Within DFT (r2SCAN), K1 S4 Sc1 (#125) is found to have a unit cell volume of 256.8 Å³, a number of atoms in the cell of 12 and a volume per atom of 21.40 Å³.
Within DFT-PBEsol, CdMnSSe (R3m) (remark: not the ground state) is found to have a unit cell volume (hexagonal axes, 12 atoms) of 232.9 Å³.